Computed values

r²SCAN gives Tb3Cu4Ge4 in No. 71 a crystal density of 8.80 g cm⁻³, a formation energy ΔE_cp relative to the most competing phases of -22 meV/atom and a D(E_F) of 0.19 per eV per atom.